- Ti$_2$CrNiIr$_2$Al$_2$ (P$\bar{4}$m2, no. 115): r2SCAN lightness (L*) 76, CIELAB red-green coordinate a* 1, b* value 4, colour coordinate C* (CIELAB) 4
- Cs4SnBr6 (R-3c): r2SCAN+rVV10 in-plane (ab) electron effective mass 1.3 m_e, electron effective mass along [001] 1.5 m_e
- K$_8$CaPo$_6$ (I$\bar{4}$2m, no. 121): r2SCAN+rVV10 magnitude of C$_Q$(Ca) 2.13 MHz, highest NQR transition frequency for Ca 0.456 MHz
- C$_{16}$H$_{10}$F$_4$I$_2$N$_6$O$_2$ (P$\bar{1}$, no. 2): r2SCAN+rVV10 V$_{zz}$(O) -13.8 ×10²¹ V/m², quadrupole asymmetry parameter for oxygen 0.46, magnitude of C$_Q$(O) 8.54 MHz, highest NQR transition frequency for O 2.47 MHz, V$_{zz}$(I) 129 ×10²¹ V/m², quadrupole asymmetry parameter for iodine 0.09
- Ag(001)/GeO$_2$(101) (rutile type) stack: r2SCAN+rVV10 with HSE06 band edges electron barrier height 1.01 eV
- Sc4GaAsTe2 (P2/m): r2SCAN real relative permittivity (n² − k²) at 633 nm 4.4, ε″(633 nm) 11
- CrPaTe4 (C2/m): r2SCAN+rVV10 effective mass of holes at 20° to the bc-plane normal 0.85 m_e, m$_h$* along b 1.4 m_e, effective mass of holes at 20° to the c-axis 1.9 m_e
- RaAgAmSe3 (Cmcm): r2SCAN+rVV10 volume magnetization μ$_{0M}$ 0.41 T, DOS spin polarization at E$_F$ 100 %
- La$_{11}$Zn$_4$Al$_9$ (Cmmm, no. 65): r2SCAN occupation n_3p per Al atom 2.1, centroid of the occupied Al 3p PDOS (E$_F$ = 0) -1.66 eV
- AuCrS4 (P2/m): r2SCAN shear modulus 38.6 GPa, Young's modulus 93.1 GPa, Poisson ratio 0.21, density 5.35 g/cm3, bulk modulus (K) 49.2 GPa, A^U 0.80
- face-centered cubic Al(110) on cubic GaN(110): r2SCAN+rVV10 minimum atom–atom distance between film and substrate 1.86 angstrom, interfacial dipole -0.34 eV
- rock salt barium polonide: DD-RSH-CAM with spin-orbit coupling calculated energy by which the lowest direct gap exceeds the band gap with the DD-RSH-CAM functional 0.56 eV
- hexagonal Al$_4$SiC$_4$, aluminum-on-silicon antisite defect, in the growth regime where the defect forms most readily: r2SCAN with HSE06 band edges energy of formation for net charge 0 with the electron chemical potential at the VBM 0.91 eV, energy of formation for net charge -1 with the electron chemical potential at the VBM 1.00 eV
- In$_{0.5}$Ga$_{0.5}$P/In$_{0.5}$Al$_{0.5}$P heterojunction on a (001) GaAs substrate: HSE06+SOC conduction band step from In$_{0.5}$Ga$_{0.5}$P to In$_{0.5}$Al$_{0.5}$P -0.0130 eV, valence band step from In$_{0.5}$Al$_{0.5}$P to In$_{0.5}$Ga$_{0.5}$P 0.272 eV, calculated band gap of In$_{0.5}$Ga$_{0.5}$P 1.94 eV, calculated band gap of In$_{0.5}$Al$_{0.5}$P 2.20 eV
- bonaccordite (Ni$_2$FeO$_2$(BO$_3$)): r2SCAN+U and HSE06 total (electronic + ionic) dielectric constant 11.6
- BaAg$_3$Ge (I4mm, no. 107): r2SCAN reflectivity at 450 nm 59 %, reflectivity at 550 nm 55 %, reflectivity at 633 nm 56 %, reflectivity at 650 nm 56 %